DFT results

formula; space group; system; method; remark; result
ordered Ga0.2Al0.8P0.2As0.8; #44; -; GFN1-xTB (tight binding); -; lowest optical phonon at the zone centre (negative if imaginary) 56.92 cm⁻¹
TiRu2PtAl2; #65; -; PET-OMat-S (machine-learned potential); -; lowest optical phonon at the zone centre (negative if imaginary) 114.1 cm⁻¹
MnCd2Bi3S6; C2/m; -; MACE-MPA-0 (machine-learned potential); not the ground state; lowest optical phonon at the zone centre (negative if imaginary) -29.18 cm⁻¹
Ca2La4CoNi3; #8; biaxially strained by -1% in the (001) plane; PET-OMat-S (machine-learned potential); -; lowest optical phonon at the zone centre (negative if imaginary) 51.82 cm⁻¹
MoNiGa; #107; -; HSE06; -; lowest optical phonon at the zone centre (negative if imaginary) 157.1 cm⁻¹
In2AlGa3As6; P1; on the lattice of In2AlGa3P6; r2SCAN; -; "lowest optical phonon at the zone centre (negative if imaginary) 43.65 cm⁻¹; mean electronic relative permittivity 10.11; long-wavelength refractive index (mean over directions) 3.180"
TiSnS4; #156; -; r²SCAN+D3(BJ); -; lowest optical phonon at the zone centre (negative if imaginary) 26.73 cm⁻¹
Tl2PdHgBr6; #12; at the lattice parameters of Tl2PdHgCl6; r2SCAN; -; "lowest optical phonon at the zone centre (negative if imaginary) 30.91 cm⁻¹; mean electronic relative permittivity 6.082; long-wavelength refractive index (mean over directions) 2.466"
Sr3Ti2SnO9; #164; -; PBEsol; -; "lowest optical phonon at the zone centre (negative if imaginary) -27.35 cm⁻¹; mean electronic relative permittivity 5.342; long-wavelength refractive index (mean over directions) 2.311; birefringence (extraordinary less ordinary index) -0.026"
CdSnZn2Te4; I-4; +1.5% uniaxial strain along [001], other dimensions held; r2SCAN; -; lowest optical phonon at the zone centre (negative if imaginary) 30.87 cm⁻¹
hexacelsian (barium aluminosilicate); #147; -; r2SCAN; -; lowest optical phonon at the zone centre (negative if imaginary) 85.27 cm⁻¹
chalcopyrite zinc germanium arsenide; -; under an applied pressure of 2 GPa; PET-MAD-S 1.6+D3(BJ) (machine-learned potential); -; lowest optical phonon at the zone centre (negative if imaginary) 74.12 cm⁻¹
V2Pt3; #139; -; r2SCAN; -; lowest optical phonon at the zone centre (negative if imaginary) 67.91 cm⁻¹
InB5P4As2; #156; -; PBEsol; -; lowest optical phonon at the zone centre (negative if imaginary) 30.08 cm⁻¹
Al2GaB2P5; #8; [010] axis strained uniaxially by +3%; r2SCAN; -; lowest optical phonon at the zone centre (negative if imaginary) 112.5 cm⁻¹
chalcopyrite zinc silicon nitride; -; biaxially strained by +3% in the (110) plane; PBEsol; -; lowest optical phonon at the zone centre (negative if imaginary) 165.2 cm⁻¹